Simulation summary

r2SCAN meta-GGA run on AgAlO2 (space group Pna21), gap: HSE06, wavelength: 589, thickness: 500 finished: calculated Kane energy at the minimum direct band gap = 0.13 eV
r2SCAN meta-GGA run on Pt8Al2Ge (space group C2/m) finished: C_abs/V of a small sphere in water (400–700 nm) = 16 μm²/μm³, C_abs/V of a small sphere in water (700–1350 nm) = 4.4 μm²/μm³
diffusion Monte Carlo on cohesion (with LDA's fixed nodes) run on C2N2Se2 (space group P2_12_12_1, orthorhombic) finished: DMC atomization energy per atom = 4.40 eV atom⁻¹
r2SCAN meta-GGA run on CaCoRuGe2 (space group F222, orthorhombic), ordered variant in F222 finished: mean atomic volume = 17 Å^3/atom
r²SCAN+rVV10 run on KUBr6 (space group C2/m, monoclinic) finished: calculated E_g (direct) = 1.59 eV, bandgap calculated with spin–orbit coupling (SOC) = 1.34 eV
r²SCAN+rVV10 run on Sc3Sb2Te (space group Immm, orthorhombic) finished: elastic tensor component C44 = 31.2 GPa, elastic tensor component C55 = 71.5 GPa, elastic tensor component C66 = 31.1 GPa
r²SCAN+rVV10 run on Fd-3m C(100) on Cmcm La3TaO7(100) finished: shortest nearest-neighbour distance across the interface = 2.99 Å
r²SCAN with HSE06 band edges run on Mg2Si2As3P (space group C2), Eu on Mg's site, in the growth that favours it most (remark: further charges may be stable) finished: ΔH_f (E_F = E_VBM + E_g/2) = 1.57 eV
r2SCAN meta-GGA run on Li4Sc3US8 (space group R-3m, rhombohedral) finished: average Li Bader charge = 0.91 e, average Sc Bader charge = 1.85 e, average U Bader charge = 1.98 e, average S Bader charge = -1.39 e
r²SCAN+rVV10 run on Sr6PoSe5 (space group C2/m, monoclinic) finished: ΔE_hull = 23 meV atom⁻¹, atomisation energy per atom = 4.56 eV atom⁻¹, density = 4.90 g/cm³, heat of formation with spin-orbit effects included = -2.241 eV atom⁻¹
r2SCAN meta-GGA run on KVO(SO4)2 (space group P2_12_12_1, orthorhombic) finished: V_zz(K) = 0.98 ×10²¹ V/m², asymmetry parameter η of the K EFG tensor = 0.73, magnitude of e²qQ/h at the K site = 1.42 MHz, position of the highest-frequency peak in the potassium NQR spectrum = 0.772 MHz, V_zz(V) = 3.09 ×10²¹ V/m², asymmetry parameter η of the V EFG tensor = 0.95
r²SCAN shifted to the HSE06 gap run on Sr2LaNbO6 (space group C2/m) finished: RI (long-wavelength limit) = 2.02, high-frequency dielectric constant = 4.07, refractive index at a wavelength of 589 nm = 2.06, birefringence Δn at long wavelengths = 0.029, optical anisotropy Δn (589 nm) = 0.033, Abbe value = 31
evGW0@r²SCAN run on Cs2SnHgBr6 (space group R-3, rhombohedral), +3.6% biaxial strain in (0001), no Poisson relaxation finished: calculated smallest direct gap = 2.231 eV
r²SCAN shifted to the HSE06 gap run on PtSiSb (space group Pbca) finished: RI (long-wavelength limit) = 4.91, high-frequency dielectric constant = 24.1, refractive index at a wavelength of 589 nm = 5.29, birefringence Δn at long wavelengths = 0.368, optical anisotropy Δn (589 nm) = 1.160, direct absorption onset at α = 1 μm⁻¹ = 0.97 eV
rVV10 run on As2SSe2 (space group C2/m, monoclinic) finished: mean atomic volume = 24 Å^3/atom
r2SCAN meta-GGA run on TlTcO3 (space group Pm-3m, cubic) finished: heat of formation = -1.3 eV atom⁻¹
r2SCAN meta-GGA run on CaLaMg (space group P4/nmm, tetragonal) finished: elastic tensor component C11 = 39.8 GPa, elastic tensor component C12 = 15.0 GPa, elastic tensor component C13 = 20.0 GPa, elastic tensor component C33 = 33.6 GPa, elastic tensor component C44 = 26.3 GPa, elastic tensor component C66 = 24.5 GPa
r²SCAN+U+rVV10 run on Sr3LaBi4Cu2O12 (space group P1) finished: partial DOS of O 2p states at E_F per eV and O atom = 0.039
HSE06 hybrid DFT run on IrCo2 (space group P-6m2, hexagonal) (remark: not the ground state) finished: density of states within about 0.2 eV of the Fermi energy = 0.379 states/eV per atom
HSE06 hybrid DFT run on Y2MnO2Se2 (space group P-4m2) finished: calculated band gap E_g = 3.0 eV
r²SCAN+rVV10 run on SrAuSb (space group P-6m2, hexagonal) finished: resistivity × MFP, worst axis = 65.0 ×10⁻¹⁶ Ω m²
r2SCAN meta-GGA run on Al2SnS4(011) surface (space group Cccm, orthorhombic), 2 S termination above Al, from the bulk band edges finished: surface ionization potential (IP) = 6.4 eV
r²SCAN+rVV10 shifted to the HSE06 gap run on C18H30O2 (space group P-1, triclinic) finished: refractive index for 589 nm light polarised at an angle of 54° to the a-axis = 1.57, index of refraction at 589 nm for light polarized 46° from the c-axis = 1.73, refractive index for 589 nm light polarised at an angle of 49° to the a-axis = 1.77
r2SCAN meta-GGA run on CrMn2FeN (space group P4/mmm) finished: density = 6.38 g/cm³